Computed values

According to PBE0, the Zr-Al pair (ZrHf–AlHf) in polar orthorhombic hafnium oxide [#29] has a (+/0) charge transition level above the VBM of 0.86 eV and a (0/-) charge transition level above the VBM of 1.39 eV.
According to r2SCAN, N on O's site next to interstitial H in cubic Y2O3 [Ia-3] (remark: the host may rearrange around N_O–H_i(+5); N_O–H_i(+5) may not be converged) has a (5+/4+) charge transition level above the VBM of -0.03 eV.
According to r2SCAN with HSE06 band edges, an O interstitial (O(i)) in SrGa2O4 (strontium gallate) [#14] (remark: further charges may be stable) has a (+/0) charge transition level above the VBM of 1.00 eV, a (+/0) charge transition level below the CBM of 3.53 eV, a (0/2-) charge transition level above the VBM of 2.42 eV and a (0/2-) charge transition level below the CBM of 2.11 eV.
According to HSE06, interstitial H in Ag2GeTe2S [Cmc21] has a (+/-) charge transition level above the VBM of 0.29 eV and a (+/-) charge transition level below the CBM of 0.39 eV.
According to r2SCAN with HSE06 band edges, a Mg vacancy (VMg) in Cu2MgSiS4 [#31] (remark: further charges may be stable) has a (0/-) charge transition level above the VBM of 0.15 eV, a (0/-) charge transition level below the CBM of 2.91 eV, a (-/2-) charge transition level above the VBM of 0.51 eV and a (-/2-) charge transition level below the CBM of 2.56 eV.
According to r2SCAN with HSE06 band edges, a Si dopant on a Zr site (SiZr) in t-zirconia has a (4+/3+) charge transition level above the VBM of 1.04 eV and a (4+/3+) charge transition level below the CBM of 4.67 eV.
At the HSE06 level, a S vacancy (VS) in IrPS [#198] shows a (2+/+) charge transition level above the VBM of 0.78 eV, a (2+/+) charge transition level below the CBM of 1.93 eV, a (+/0) charge transition level above the VBM of 0.90 eV, a (+/0) charge transition level below the CBM of 1.81 eV, a (0/-) charge transition level above the VBM of 2.14 eV and a (0/-) charge transition level below the CBM of 0.58 eV.
At the r2SCAN level, the Si-Al pair (Si(i)–Al(Si)) in diamond cubic silicon [#227] (remark: Al_Si–Si_i(+2) has rearranged away from the named sites; Al_Si–Si_i(+1) has rearranged away from the named sites) shows a (2+/+) charge transition level above the VBM of -0.02 eV.